When CH6ClN2NaO2 (Pmn2_1) is calculated with r2SCAN+rVV10 shifted to the HSE06 gap, the long-wavelength limit of the optical refractive index n∞ is 1.54, the ε_inf is 2.37, the index of refraction at 589 nm is 1.55, the long-wavelength birefringence is 0.082, the birefringence Δn at 589 nm is 0.085 and the Abbe number Vd is 54.
We ran hybrid DFT (HSE06) on TbB3O6 (Pbcn) (remark: 4f levels left out) and found that its calculated Eg is 7.22 eV.
We ran r2SCAN+U+rVV10 on Cs2VI2Cl4 (Immm) and found that its V-site μ_spin magnitude (incl. SOC) is 1.04 μ_B and its total spin moment M_spin with spin–orbit coupling (SOC) is 1.02 μB per formula unit.
When PuLaTl2S4 (P2/m) is calculated with r2SCAN+rVV10, the hole effective mass at 12 degrees from the crystallographic a direction is 12 m_e, the effective hole mass parallel to b is 19 m_e and the hole mass 12° off the ab-plane normal is 38 m_e.
When the O_i defect in CdHgO2 (C2/m) (in equilibrium with the phases into which the crystal would decompose) is calculated with r2SCAN with HSE06 band edges (remark: The perfect crystal gains by a distortion that a defect or a carrier set off in the larger supercell, so it is probably unstable at 0 K, and these numbers are for the undistorted form), the midgap formation energy is 2.34 eV.
We ran DFT (r2SCAN) on a neutral Sb-on-Ga antisite in Nb5GaSb2 (C2/c) (32-atom cell, from the pure elements) and found that its defect formation energy is 1.03 eV.
When AuBi3S5 (C2/m) is calculated with r2SCAN+rVV10, the average electron effective mass is 0.33 m_e.
We ran DFT (r2SCAN) on Ni2Sr3As4 (C2/m) and found that its interband contribution to ε2 at 3 eV is 7.7 and its interband contribution to ε2 at 5 eV is 6.8.
When the (110) surface plane of Al5CoFe4 (P4/mmm) is calculated with DFT (r2SCAN), the surface energy σ is 1.90 J m-2.
We ran DFT (PBEsol) on the Be_Al defect in B8 AlAs (1 in 18) and found that its average DOS within approximately ±0.4 eV of the Fermi level is 0.273 states/eV per atom.
When K3Y2USe6 (C2/m) is calculated with hybrid DFT (HSE06), the calculated Eg is 1.17 eV.
We ran DFT (r2SCAN) on Ga4Nb (Im-3m) and found that its density is 5.65 g/cm3, its ΔE vs. competing phases is 278 meV/atom, its atomization energy per atom is 3.56 eV per atom and its total density of states (TDOS) at EF is 0.55 per eV per atom.
We ran DFT (r2SCAN) on Mn3BaS4 (Pnma) and found that its maximum on-site magnetic moment is 4.25 μ_B, its μ_0M_s is 0.00 T and its energy change from FM to the most stable non-FM ordering is -158 meV per magnetic atom.
When Al3Pt (P2_1/m) is calculated with DFT (r2SCAN), the interband contribution to ε2 at 3 eV is 17 and the interband contribution to ε2 at 5 eV is 7.1.
We ran r2SCAN+rVV10 on Ga2ZnSiS6 (C2) and found that its formation energy per atom is -0.84 eV per atom.
We ran DFT (r2SCAN) on Cu2PbSrSb2 (P-3m1) and found that its density is 7.232 g/cm3, its mean nearest-neighbour distance is 2.843 Å, its lattice constant a is 4.475 Å, its cell parameter along the c axis is 8.810 Å and its average nearest-neighbor distance at the 3-coordinate Sb site is 2.586 Å.
We ran DFT (r2SCAN) on InBiO2 (R-3m) and found that its V/N is 16.8 Å^3/atom.
When electron carriers in Cd3Hg2SeS4 (I-4m2) is calculated with r2SCAN with spin–orbit coupling (remark: The undoped crystal's own electrons and holes change the coefficient by 10 μV/K or more up to 10¹⁸ per cm³ at 900 K, and the second set's often at heavier doping and lower temperature too. Those values hang on the gap, and on giving electrons and holes the same relaxation time. r2SCAN usually makes a gap too narrow), the Seebeck coefficient at 300 K and a carrier concentration of 1e+18 cm⁻³ is -188 μV/K and the Seebeck coefficient at 300 K and a carrier concentration of 1e+19 cm⁻³ is -63 μV/K.
When In2IrSc (Cmcm) is calculated with DFT (r2SCAN), the Fermi-level DOS including spin-orbit effects is 0.46 per eV per atom.
When HfS3 on GeS is calculated with r2SCAN+rVV10 with HSE06 band edges (remark: this method failed a lab check: barrier for holes), the valence band offset ΔEv (positive if lower in HfS3) is 1.062 eV.
When CaGa2O4 (P21/c) (at 600 K) is calculated with DFT (r2SCAN), the lattice thermal conductivity along the a axis within a single 100 nm grain is 1.3 W m-1 K-1, the intragranular κ_lat along the b axis (grain size 100 nm) is 1.4 W m-1 K-1 and the c-axis lattice thermal conductivity of a single 100 nm grain is 1.5 W m-1 K-1.
We ran EAM (force field) on W5Ti4Al (P4/mmm) (remark: doubtful: it relaxed to a cell whose proportions differ from the given one's by over 8%) and found that its c44 is 114.2 GPa, its Poisson's ratio (Hill) is 0.326, its aggregate compressional wave velocity VP is 5.581 km/s, its speed of sound (shear waves, polycrystal) is 2.839 km/s and its θD from the mean sound velocity is 371.6 K.
When C28H32NiP2S2 (P-1) is calculated with r2SCAN+rVV10, the V/N is 9.7 Å^3/atom.
When Am3CmZr4O14 (R-3m) is calculated with hybrid DFT (HSE06), the calculated Eg is 3.12 eV.